Simulation summary

| crystal | symmetry | case | functional | remark | result |
|---|---|---|---|---|---|
| KMgP | P4/nmm | (103) surface, ending in KP over Mg | r2SCAN | - | filled surface states above valence top 0.15 eV; empty surface states below conduction bottom 0.91 eV; tensile surface stress averaged over directions 0.2 N/m |
| tetragonal Ruddlesden-Popper Sr3Hf2O7 | - | - | r2SCAN | - | nearest neighbours (Hf–O) 2.05 Å; nearest neighbours (Sr–O) 2.40 Å |
| W3Al4 | I4/mmm | - | r2SCAN | - | plasma frequency 3.95 eV; rms Fermi velocity 3.98 ×10⁵ m/s; resistivity times mean free path 14.0 ×10⁻¹⁶ Ω m²; lowest plasma frequency 2.21 eV; highest plasma frequency 4.57 eV; resistivity times mean free path along best axis 10.7 ×10⁻¹⁶ Ω m² |
| NpAsSe | P2_1/m, monoclinic | - | r2SCAN | - | mean Bader charge (Np) 1.70 e; mean Bader charge (As) -0.55 e; mean Bader charge (Se) -1.16 e |
| beta-copper tetraiodomercurate | I-42m, tetragonal | uniaxial strain ε = +1.5% along [001] | PBEsol | without LO-TO splitting | top optical phonon 151 cm⁻¹ |
| ScNbFe2CoSi | Cmc21 | - | revTPSS | - | volume 13.1 Å³ per atom |
| double perovskite Ba2CaTeO6 | - | - | PBEsol | - | computed band gap 3.39 eV |
| Tl2PtCl6 (110) grown on SiGe (110) | - | - | r2SCAN+rVV10 | - | work of separation 0.778 J/m²; shortest distance across 2.12 Å; interface dipole 0.783 eV |
| HfThCl8 | I-4m2 | +1.5% biaxial strain in the (110) plane, other dimensions held | HSE06+BSE | doubtful | binding energy of the lowest direct exciton 0.863 eV; refractive index at 589 nm with excitons 2.156 |
| CuAgB2S4 | I-4, tetragonal | under biaxial strain of +1.2% in the (100) plane | HSE06 | - | lowest optical phonon at the zone centre (negative if imaginary) 65.45 cm⁻¹ |
| BaNiSb | P2_13, cubic | - | PBEsol | - | volume 26.5 Å³ per atom |
| Hf3TiSi4 | Pm, monoclinic | - | HSE06 | - | computed band gap 0.00 eV |
| LaAu2InGe | P4/nmm | - | r2SCAN | - | electrons per atom (filled shells, La 5d) 2.1; band centre from the Fermi level (filled shells, La 5d) -2.45 eV; electrons per atom (filled shells, La 4f) 0.2; band centre from the Fermi level (filled shells, La 4f) -1.90 eV; electrons per atom (filled shells, Au 5d) 9.6; band centre from the Fermi level (filled shells, Au 5d) -5.10 eV |
| LaZr3 | P4/mmm, tetragonal | - | PBEsol | - | bulk modulus 66 GPa |
| NaSnP | P6_3mc, hexagonal | - | HSE06 | - | computed least direct gap 1.76 eV |
| CaLaMgTaO6 | R3, rhombohedral | - | evGW0 | - | computed band gap 7.36 eV |